Calculated properties

Task: estimate the r2SCAN+rVV10 result for Cs₃GeSe₃ in C2/c.
Answer: electron effective mass for density of states calculations 1.3 mₑ, effective conduction band density of states (300 K) 3.8e+19 per cm³, CB1–CB2 separation 0.00 eV, mh 1.9 mₑ, density of states effective mass of holes 2.4 mₑ and Nv at 300 K 9.4e+19 per cm³

Task: estimate the DFT-r2SCAN result for Sr₂NdCu₂GaO₇ in Ima2.
Answer: electron band mass 0.99 mₑ